Calculated properties

At the r2SCAN level, Y2Nb3Ge4 in No. 62 shows a formation energy relative to the convex hull of 0.0 meV/atom, an atomization energy per atom of 5.60 eV per atom, a total DOS at the Fermi energy of 0.33 per eV per atom, a bare Sommerfeld coefficient of 7.02 mJ/(mol K²) and a ρ_calc of 7.29 g/cm³.